- EuCuAs in P63/mmc: r2SCAN Δa/a (%) per 1% ΔV/V 0.24, Δc/c (%) per 1% ΔV/V 0.53